Computed values

r²SCAN+U and PBEsol+U gives Nd4Ni3O8 [I4/mmm] an ωLO,max of 611 cm⁻¹.